Computed values

DFT (r2SCAN) predicts that Sr2HfZn (Pmma, #51) has a volume of the conventional unit cell of 2960 Å³ and a number of formula units Z of 20.
DFT (PBEsol) gives hcp Tc (P63/mmc) a volume of the conventional unit cell of 27.95 Å³, a number of atoms in the cell of 2 and a volume per atom of 13.98 Å³.
DFT (r2SCAN) gives LiBa4CuO4(CO3)2 (I-42m, #121) a unit-cell volume (Z = 2) of 506.5 Å³.
DFT (r2SCAN) gives Na2MgZn2Se4 (C2/m, #12) a cell volume (18 atoms) of 409.0 Å³.
DFT (r2SCAN) gives SrTl3 (Pm-3m, #221) a conventional cell volume (4 atoms) of 121.1 Å³.
DFT (r2SCAN) predicts that Ba2YGaTe5 (Cmc21, #36) has a cell volume (36 atoms) of 1308 Å³.
DFT (r2SCAN) predicts that SnTe2 (P-3m1, #164) has a unit cell volume of 103.1 Å³, a number of atoms in the cell of 3 and a volume per atom of 34.35 Å³.
DFT (r2SCAN) gives YHfTaO6 (Pc, #7) a cell volume V (Z = 2) of 215.3 Å³.
r²SCAN+rVV10 predicts that RaZrS3 (P63/mmc, #194) has a cell volume V (Z = 2) of 261.6 Å³.
r²SCAN+rVV10 predicts that NaCd2ScSe3S (Cm, #8) has a unit cell volume (Z = 2) of 449.7 Å³.
DFT (r2SCAN) predicts that Sr2Au6ZnGe (C2/m) has a unit cell volume of 461.4 Å³, a number of atoms in the cell of 20 and a volume per atom of 23.07 Å³.
DFT (LDA) gives ilmenite-type MgSnO3 (R-3, #148) a unit cell volume (hexagonal axes, Z = 6) of 329.5 Å³.
r²SCAN+rVV10 predicts that NdFeTe3 (C2/m) has a conventional cell volume (20 atoms) of 574.2 Å³.
PET-OMAD-S (machine-learned potential) predicts that KLiS (P4/nmm, #129) has a unit cell volume of 125.9 Å³ and a number of atoms in the cell of 6.
DFT (r2SCAN) predicts that Pd4AuIn (C2/m, #12) has a cell volume (12 atoms) of 192.2 Å³ and a volume per atom of 16.02 Å³.
DFT (r2SCAN) predicts that CsCuHfTe3 (P21/m, #11) has a unit cell volume of 405.7 Å³ and a number of atoms in the cell of 12.